DFT results

| Compound | Symmetry | Case | Functional | Remark | Result |
|---|---|---|---|---|---|
| tetragonal Hf₂Co₂Au | P4/mbm, #127 | (100) face, film thickness 6.9 Å | DFT-LDA | doubtful: it includes the strain energy of another functional's geometry | surface energy 2.6 J/m2 |
| monoclinic ordered Na₁.₅Li₀.₅SbS₃ | C2/m, #12 | - | hybrid DFT (HSE06) | - | calculated energy gap 0.0 eV |